{"formula": "CsKZn2Bi2", "sg": "P-3m1", "xc": "DFT-PBEsol", "unit cell volume (6 atoms) [Å³]": 212.3, "volume per atom [Å³]": 35.38}
{"formula": "KTaO3", "sg": "Cmcm, No. 63", "xc": "r²SCAN+rVV10", "unit cell volume [Å³]": 393.7, "number of atoms in the cell": 20}
{"formula": "Ba2B6O9(OH)4", "sg": "P21", "xc": "vdW-DF-cx", "unit cell volume [Å³]": 490.5, "number of atoms in the cell": 50}
{"formula": "BaCO3", "sg": "P213", "xc": "DFT-PBE", "unit cell volume [Å³]": 322.8, "number of atoms in the cell": 20}
{"formula": "EuBiW2O9", "sg": "Pnma", "xc": "r²SCAN0", "unit cell volume [Å³]": 721.8, "number of atoms in the cell": 52}
{"formula": "CaCu5-type YCo5", "xc": "MACE-MPA-0 (machine-learned potential)", "unit cell volume (6 atoms) [Å³]": 82.99, "volume per atom [Å³]": 13.83}
{"formula": "Sc2Mo2C3", "sg": "P-1, No. 2", "xc": "DFT-PBEsol", "unit cell volume (7 atoms) [Å³]": 88.58}
{"formula": "Ga5P3As2", "sg": "Imm2", "xc": "MACE-MPA-0 (machine-learned potential)", "unit cell volume [Å³]": 438.3, "number of formula units Z": 2}
{"formula": "Ag4Ru5", "sg": "I4/mmm, No. 139", "xc": "DFT-r2SCAN", "unit cell volume [Å³]": 272.8, "number of formula units Z": 2}
{"formula": "K2Ge4O7", "sg": "R-3m, No. 166", "xc": "DFT-r2SCAN", "unit cell volume (hexagonal axes) [Å³]": 666.5, "number of formula units Z": 3}
{"formula": "LaPbBi2", "sg": "P4/mmm, No. 123", "xc": "r²SCAN+rVV10", "unit cell volume [Å³]": 122.9, "number of formula units Z": 1}
{"formula": "BaFeCoAs2", "sg": "I-4m2, No. 119", "xc": "MACE-MPA-0 (machine-learned potential)", "unit cell volume [Å³]": 197.7, "number of formula units Z": 2}
{"formula": "Rb2CrVCl6", "sg": "C2/m, No. 12", "xc": "r²SCAN+U+rVV10", "unit cell volume [Å³]": 509.4, "number of atoms in the cell": 20}
{"formula": "Ti8V2Fe", "sg": "C2/m", "xc": "DFT-r2SCAN", "unit cell volume (22 atoms) [Å³]": 359.9}
{"formula": "CuAu-I-type GaSb0.5As0.5", "xc": "HSE06+D3", "unit cell volume (4 atoms) [Å³]": 99.12}
{"formula": "CuSn", "sg": "P6/mmm, No. 191", "xc": "DFT-r2SCAN", "unit cell volume (6 atoms) [Å³]": 114.7}
{"formula": "H4PbNCl3", "sg": "R3", "xc": "rev-vdW-DF2", "unit cell volume (hexagonal axes) [Å³]": 523.1, "number of formula units Z": 3, "volume per atom [Å³]": 19.38}
{"formula": "PtS", "sg": "P42/m", "xc": "DFT-PBEsol", "unit cell volume [Å³]": 268.6, "number of formula units Z": 8}
{"formula": "1T-TiSe2", "xc": "DFT (LDA)", "unit cell volume (Z = 1) [Å³]": 59.46, "volume per atom [Å³]": 19.82}
{"formula": "HfSi3C4", "sg": "Amm2, No. 38", "xc": "WC", "unit cell volume [Å³]": 187.8, "number of formula units Z": 2}
{"formula": "Zr5Sn3", "sg": "P6_3/mcm, No. 193", "xc": "DFT-r2SCAN", "unit cell volume [Å³]": 364.4, "number of atoms in the cell": 16}
{"formula": "C6H8I4Hg2N2", "sg": "P-1", "xc": "r²SCAN+D3(BJ)", "unit cell volume [Å³]": 390.0, "number of atoms in the cell": 22}
{"formula": "K3NaAg2SbBi", "sg": "P1", "xc": "DFT-r2SCAN", "unit cell volume (Z = 2) [Å³]": 528.3}
{"formula": "MnRh5", "sg": "Cmmm, No. 65", "xc": "MACE-MPA-0 (machine-learned potential)", "unit cell volume (12 atoms) [Å³]": 168.7, "volume per atom [Å³]": 14.06}
{"formula": "Ti3B2Si", "sg": "P63/mmc", "xc": "PET-OMAD-S (machine-learned potential)", "unit cell volume [Å³]": 153.4, "number of formula units Z": 2}
{"formula": "Ag2GeO3", "sg": "Cc, No. 9", "xc": "DFT-r2SCAN", "unit cell volume [Å³]": 358.6, "number of formula units Z": 4, "volume per atom [Å³]": 14.94}
{"formula": "NbV4Ir", "sg": "F-43m, No. 216", "xc": "DFT-r2SCAN", "unit cell volume (Z = 4) [Å³]": 338.5, "volume per atom [Å³]": 14.10}
{"formula": "CuS2", "sg": "P-42_1m, No. 113", "xc": "r²SCAN+rVV10", "unit cell volume [Å³]": 108.4, "number of formula units Z": 2}
{"formula": "ordered YScIn0.5Ga0.5N3", "sg": "C2, No. 5", "xc": "MACE-MPA-0 (machine-learned potential)", "unit cell volume [Å³]": 307.0, "number of atoms in the cell": 24}
{"formula": "defect chalcopyrite HgGa2Te4", "sg": "I-4, No. 82", "xc": "DFT-HSE06", "unit cell volume [Å³]": 458.4, "number of formula units Z": 2, "volume per atom [Å³]": 32.74}
{"formula": "NaBrO3", "sg": "P213", "xc": "B3LYP", "unit cell volume (20 atoms) [Å³]": 312.8}
{"formula": "ordered In0.25Al0.75As", "sg": "Cm, No. 8", "xc": "optB88-vdW", "unit cell volume [Å³]": 399.2, "number of atoms in the cell": 16, "volume per atom [Å³]": 24.95}